Simulation summary

| Crystal | Method | Remark | Result |
|---|---|---|---|
| W3Si2 glass | r²SCAN | a learned potential made the glass; this method failed its lab check | total thermal conductivity κ_tot at 600 K 8.31 W m-1 K-1 |
| glassy WTaB (atomic ratio W:Ta:B = 45:23:32) | r²SCAN | a learned potential made the glass; this method failed its lab check | total thermal conductivity κ_tot at 100 K 1.85 W m-1 K-1; total thermal conductivity κ_tot at 150 K 2.59 W m-1 K-1; total thermal conductivity κ_tot at 200 K 3.31 W m-1 K-1; total thermal conductivity κ_tot at 250 K 4.01 W m-1 K-1; total thermal conductivity κ_tot at 400 K 6.11 W m-1 K-1; total thermal conductivity κ_tot at 500 K 7.52 W m-1 K-1 |
| amorphous Zr41Ca27Hf23Cu9 | r²SCAN | a learned potential made the glass; the alloy has partly unmixed; this method failed its lab check | total thermal conductivity κ_tot at 600 K 7.80 W m-1 K-1 |
| TaN glass (atomic ratio Ta:N = 77:23) | r²SCAN | a learned potential made the glass; some cells are partly ordered; this method failed its lab check | total thermal conductivity κ_tot at 600 K 8.19 W m-1 K-1 |
| glassy TaMoNi (atomic ratio Ta:Mo:Ni = 52:38:10) | r²SCAN | a learned potential made the glass; some cells are partly ordered; this method failed its lab check | total thermal conductivity κ_tot at 600 K 12.0 W m-1 K-1 |